Task: estimate the r²SCAN result for monoclinic AuGaSe$_2$O$_8$ in C2/m, #12 (remark: doubtful: two programs disagree under PBEsol).
Answer: average Au-site bond length (6 nearest neighbors) 2.728 Å